First-principles data

crystal  space group  theory  result
BaMgAu  P4/nmm  r²SCAN  cell volume 183.3 Å³; number of formula units Z 2
Nb4P3  Cmcm  r²SCAN  unit cell volume 898.8 Å³; number of atoms in the cell 56
Be3Ga2Si6O18  P6/mcc  GGA-PBEsol  unit-cell volume (58 atoms) 701.2 Å³
Dy12Pb3SnB4  Im-3m  r²SCAN  volume of the unit cell (40 atoms) 1009 Å³; volume per atom 25.22 Å³